Simulation summary

We ran diffusion Monte Carlo on cohesion (with LDA's fixed nodes, against r²SCAN) on Ba3Sc2O6 [I4/mmm] and found that its diffusion Monte Carlo correction to the cohesive energy is -0.14 eV atom⁻¹. When KNaMg2Si4O10F2 [C2/m] is calculated with diffusion Monte Carlo on cohesion (with LDA's fixed nodes, against r²SCAN), the diffusion Monte Carlo correction to the cohesive energy is 0.02 eV atom⁻¹. We ran diffusion Monte Carlo on cohesion (with LDA's fixed nodes, against r²SCAN+rVV10) on Ca3NBr3 [P21/m, monoclinic] and found that its diffusion Monte Carlo correction to the cohesive energy is -0.20 eV atom⁻¹. When NaCaMgAlSi4O12 [C2, monoclinic] is calculated with diffusion Monte Carlo on cohesion (with LDA's fixed nodes, against r²SCAN), the diffusion Monte Carlo correction to the cohesive energy is 0.01 eV atom⁻¹.